Formula; Symmetry; Theory; Result
vanadium molybdenum silicide V2Mo3Si3; Fmm2, orthorhombic; r²SCAN+rVV10; "density 7.20 g cm⁻³; formation energy with respect to competing phases 25 meV per atom; cohesive energy (E_coh) 5.79 eV/atom; N(EF) 0.65 per eV per atom"
Dy7Ir2Te2; Imm2; r²SCAN, with a core hole; "mean Te 3d5/2 core-level binding energy from core-hole calculations 573.11 eV; span of 3d5/2 XPS binding energies over all tellurium sites 0.14 eV"